Calculated properties

AlB2P2As in C2, Se substituting for P (next to 2 Al and 2 B), 1 in 12 / r2SCAN+rVV10 / cell spin magnetic moment 1 μ_B / largest local magnetic moment (spin contribution) 0.281 μ_B
ordered Cs2Te1.5S1.5 in P21, #4, (012) slab / r2SCAN+rVV10 / surface energy 0.27 J/m2